Computed values

Crystal  Space group  Method  Result
Rb2Ga2O(OH)6  Aea2  r²SCAN  electric field gradient (EFG) V_zz at rubidium nuclei 4.61 ×10²¹ V/m²; Rb-site field-gradient asymmetry parameter 0.84; magnitude of the Rb quadrupole coupling constant 14.9 MHz; max. NQR freq. (Rb) 8.27 MHz; electric field gradient (EFG) V_zz at gallium nuclei -3.06 ×10²¹ V/m²; Ga-site field-gradient asymmetry parameter 0.62
strontium metaniobate  Pbam  r²SCAN  electric field gradient (EFG) V_zz at strontium nuclei 8.08 ×10²¹ V/m²; Sr-site field-gradient asymmetry parameter 0.02; magnitude of the Sr quadrupole coupling constant 59.6 MHz; max. NQR freq. (Sr) 9.93 MHz; electric field gradient (EFG) V_zz at niobium nuclei -6.64 ×10²¹ V/m²; Nb-site field-gradient asymmetry parameter 0.28
Cs6Br2Cl3F  C2/m  r2SCAN+rVV10  electric field gradient (EFG) V_zz at bromine nuclei 0.76 ×10²¹ V/m²; Br-site field-gradient asymmetry parameter 0.20; magnitude of the Br quadrupole coupling constant 5.71 MHz; max. NQR freq. (Br) 2.87 MHz; electric field gradient (EFG) V_zz at fluorine nuclei -0.67 ×10²¹ V/m²; F-site field-gradient asymmetry parameter 0.56
Tl2Cu2HfS4  C2/m  r²SCAN  electric field gradient (EFG) V_zz at hafnium nuclei 6.27 ×10²¹ V/m²; Hf-site field-gradient asymmetry parameter 0.93; magnitude of the Hf quadrupole coupling constant 511 MHz; max. NQR freq. (Hf) 99.2 MHz
Sc4NiGe8  Pmm2  r²SCAN  electric field gradient (EFG) V_zz at nickel nuclei 0.83 ×10²¹ V/m²; Ni-site field-gradient asymmetry parameter 0.26; magnitude of the Ni quadrupole coupling constant 3.27 MHz; max. NQR freq. (Ni) 1.65 MHz
Mg7Ag2Ga  P3m1  r²SCAN  electric field gradient (EFG) V_zz at gallium nuclei 3.30 ×10²¹ V/m²; Ga-site field-gradient asymmetry parameter 0.00; magnitude of the Ga quadrupole coupling constant 13.6 MHz; max. NQR freq. (Ga) 6.82 MHz
Y4As3Te  P6_3/mmc  r2SCAN+rVV10  electric field gradient (EFG) V_zz at tellurium nuclei 3.34 ×10²¹ V/m²; Te-site field-gradient asymmetry parameter 0.00
magnesium cobalt pyrophosphate  P-1  r2SCAN+U  electric field gradient (EFG) V_zz at magnesium nuclei -1.72 ×10²¹ V/m²; Mg-site field-gradient asymmetry parameter 0.86; magnitude of the Mg quadrupole coupling constant 8.27 MHz; max. NQR freq. (Mg) 2.24 MHz; electric field gradient (EFG) V_zz at cobalt nuclei 7.86 ×10²¹ V/m²; Co-site field-gradient asymmetry parameter 0.86
Sr3MoN4  Pbca  r²SCAN  electric field gradient (EFG) V_zz at molybdenum nuclei 3.21 ×10²¹ V/m²; Mo-site field-gradient asymmetry parameter 0.99; magnitude of the Mo quadrupole coupling constant 1.71 MHz; max. NQR freq. (Mo) 0.452 MHz
MgRuCuZn  Pmmm  r²SCAN  electric field gradient (EFG) V_zz at zinc nuclei 5.95 ×10²¹ V/m²; Zn-site field-gradient asymmetry parameter 0.53; magnitude of the Zn quadrupole coupling constant 17.6 MHz; max. NQR freq. (Zn) 5.02 MHz
LiGaHfCl6  P-31c  r2SCAN+rVV10  electric field gradient (EFG) V_zz at lithium nuclei -0.005 ×10²¹ V/m²; Li-site field-gradient asymmetry parameter 0.00; magnitude of the Li quadrupole coupling constant 0.0052 MHz; max. NQR freq. (Li) 0.0026 MHz; electric field gradient (EFG) V_zz at gallium nuclei -0.36 ×10²¹ V/m²; Ga-site field-gradient asymmetry parameter 0.00
SrSnOTe  Pbcm  r2SCAN+rVV10  electric field gradient (EFG) V_zz at strontium nuclei 7.17 ×10²¹ V/m²; Sr-site field-gradient asymmetry parameter 0.23; magnitude of the Sr quadrupole coupling constant 52.9 MHz; max. NQR freq. (Sr) 8.77 MHz; electric field gradient (EFG) V_zz at tin nuclei -22.2 ×10²¹ V/m²; Sn-site field-gradient asymmetry parameter 0.04